Calculated properties

## SrGe0.5Nb0.5O3 [Pm-3m], random alloy
r2SCAN results
ΔEf: -2.75 eV atom⁻¹